Calculations on Ir5NiCo4 in P2/c, monoclinic (double counting: fixed, bands: pbesol, kelvin: 600) with PBEsol+DMFT at 600 K with a fixed double counting yield a magnetic-ion contribution to the states at the poorer edge of the DMFT gap (0 if there is no gap or a wide band sets it) of 0.00 %.

With r²SCAN, we obtain for Sn3Zn3Cu6Se4S8(001) surface in Cm, monoclinic (remark: may be polar) a γ_surf of 0.88 J/m^2.

With r²SCAN, we obtain for IrGe in P2_13, cubic (in the CoGe lattice) a lowest ω_opt(Γ) (< 0 if imaginary) of 142.0 cm^-1.

Calculations on RhCa3Ba in P6_3/mmc, hexagonal with r²SCAN yield a K0 of 15 GPa.

Calculations on Rb2NiWS4 in Fddd with r2SCAN+rVV10 yield a calculated smallest direct gap of 1.05 eV and a bandgap calculated with spin–orbit coupling (SOC) of 0.84 eV.

Calculations on LaRhGa11 in C2/m with r²SCAN yield a width of the hyperbolic frequency range of 0.00 eV and an avg. Im ε_inter for λ from 800 to 2500 nm of 86.

Calculations on SnCuGeO5 in C2/c, monoclinic with vdW-DF-cx (remark: doubtful: it includes the strain energy of another functional's geometry) yield an E_form of -1.35 eV per atom.

With r²SCAN, we obtain for Bi2ZnF11 in Ibam a reflectivity for light of wavelength 450 nm of 9 %, a reflectivity for light of wavelength 550 nm of 7 %, a reflectivity for light of wavelength 633 nm of 4 % and a reflectivity for light of wavelength 650 nm of 4 %.

With r2SCAN+rVV10, we obtain for I-4 Ni3P(100) on Fd-3m Si(100), fit 2 (remark: this method failed a lab check: work of separation) a W_sep of 3.11 J/m^2.

With r²SCAN, we obtain for Ga4ScYLa2 in P4/mmm, tetragonal an E_form of -0.65 eV per atom.

Calculations on Mn3BaGe2 in P6_3/mmc, hexagonal with r²SCAN yield an elastic modulus c11 of 105 GPa, an elastic modulus c12 of 54.7 GPa, an elastic modulus c13 of 24.8 GPa, an elastic modulus c33 of 103 GPa and an elastic modulus c44 of 34.5 GPa.

With r²SCAN, we obtain for FeSi in C2/m, monoclinic a dNN(Fe–Si) of 2.36 angstrom.

With r2SCAN+U, we obtain for CaV2(PO4)2 in C2/c an average QTAIM atomic volume of Ca of 12.2 Å^3, an average QTAIM atomic volume of V of 11.1 Å^3, an average QTAIM atomic volume of P of 2.8 Å^3 and an average QTAIM atomic volume of O of 14.9 Å^3.

Calculations on silver incorporated on the zirconium sublattice in ferroelectric orthorhombic ZrO2 with r2SCAN with HSE06 band edges yield a zero-phonon line for hole capture in charge state -3 of 2.90 eV, a reorganisation energy λ for hole capture by a centre of charge -3 of 0.91 eV, an avg. phonon energy (h⁺ capture at q = -3) of 59 meV, a Huang–Rhys factor (lower bound) for hole capture in the -3 charge state of 15.5 and a vertical emission energy for radiative hole capture by the -3 state of 1.99 eV.

With r2SCAN with HSE06 band edges, we obtain for lithium incorporated on the mercury sublattice in AlHg2AgS4 in I-42m, tetragonal (under the most favorable growth conditions for the defect) (remark: further charges may be stable) an E_form at the VBM (q = -1) of 1.10 eV.

Calculations on Pb2Tl2Ge2O7 in P-3m1, trigonal with r²SCAN yield an energy above the convex hull of 17 meV/atom, an atomization energy per atom of 4.31 eV per atom, a theoretical density of 7.57 g/cm³ and a formation energy with SOC of -1.366 eV per atom.

With r²SCAN, we obtain for AlNi8Sc3 in R3m, rhombohedral a K0 of 162 GPa.

Calculations on Al2SbTe4 in P4/nnc, tetragonal with r2SCAN+rVV10 yield an avg. on-site spring constant k of Al of 131 N/m, an avg. on-site spring constant k of Sb of 71 N/m and an avg. on-site spring constant k of Te of 101 N/m.

Calculations on In4PdIrSr2 in Amm2, orthorhombic with r²SCAN yield a reflectance trough wavelength of 550 nm and a reflectance R(λ_dip) of 46 %.

Calculations on CaTiB2O6 in R-3, rhombohedral with r²SCAN yield a static εr of 14.4.

Calculations on VCu in P21/m with r²SCAN yield a worst-axis resistivity scaling figure of merit ρ0 × λ of 19.7 ×10⁻¹⁶ Ω m².

Calculations on Ba3OsO6 in P-1 with r²SCAN yield a worst-axis resistivity scaling figure of merit ρ0 × λ of 291 ×10⁻¹⁶ Ω m².

Calculations on electrons as charge carriers in SnBa3O4 in Pmn2_1, orthorhombic with HSE06 + SOC yield a thermoelectric power (TEP) at 300 K with doping of 1e+18 per cubic centimetre of -549 μV/K, a thermoelectric power (TEP) at 300 K with doping of 1e+19 per cubic centimetre of -352 μV/K, a thermoelectric power (TEP) at 300 K with doping of 1e+20 per cubic centimetre of -175 μV/K and a thermoelectric power (TEP) at 300 K with doping of 1e+21 per cubic centimetre of -59 μV/K.

Calculations on tellurium incorporated on the arsenic sublattice in CdAs2 in I4_122, tetragonal with HSE (remark: further charges may be stable) yield a (0/+) defect level above the top of the valence band of 0.93 eV and a (0/+) defect level below the bottom of the conduction band of 0.00 eV.